Calculated properties

compound  space group  functional  remark  result
Zn2TiTe4  I-4  r²SCAN+rVV10  -  density 5.35 g/cm³; energy above competing phases 178 meV/atom; cohesive energy 3.10 eV/atom
Ag2Cr2PS6  C2/m, monoclinic  r2SCAN meta-GGA  -  density 4.21 g/cm³
Be2SnSiN4  I-4, tetragonal  r2SCAN meta-GGA  -  density 4.76 g/cm³; cohesive energy 5.21 eV/atom
MgSc4Ti11N17  P1, triclinic  r2SCAN meta-GGA  -  density 4.81 g/cm³; energy above competing phases 18 meV/atom; cohesive energy 6.47 eV/atom; states at Fermi level 0.24 per eV per atom
CrTiTaO6  P42nm, tetragonal  r2SCAN meta-GGA  -  density 6.50 g/cm³; energy above competing phases 1 meV/atom; cohesive energy 6.68 eV/atom
amorphous (ZrO2)0.947(Ta2O5)0.053  -  r²SCAN+rVV10  a learned potential made the glass  density 5.78 g/cm³
amorphous Hf65Nb35 oxide  -  r²SCAN+rVV10  a learned potential made the glass  density 7.70 g/cm³
Ba4CuInBi4  P-1, triclinic  r2SCAN meta-GGA  -  density 6.74 g/cm³; energy above competing phases 36 meV/atom; cohesive energy 3.24 eV/atom; states at Fermi level 0.01 per eV per atom
amorphous Fe73W7Co5B15  -  r2SCAN meta-GGA  a learned potential made the glass  density 8.649 g/cm³; mean coordination 12.4; mean bond length 2.527 Å; formation energy 0.096 eV/atom
Sb3O3S  R-3, rhombohedral  r2SCAN meta-GGA  -  density 5.47 g/cm³; energy above competing phases 177 meV/atom; cohesive energy 3.63 eV/atom; states at Fermi level 0.24 per eV per atom
TiW  Cmmm  r2SCAN meta-GGA  -  density 12.02 g/cm³; energy above competing phases 68 meV/atom; cohesive energy 6.31 eV/atom
Sc3HfSi8  Pmm2, orthorhombic  r2SCAN meta-GGA  -  density 4.47 g/cm³; energy above competing phases 50 meV/atom; cohesive energy 5.18 eV/atom; states at Fermi level 0.29 per eV per atom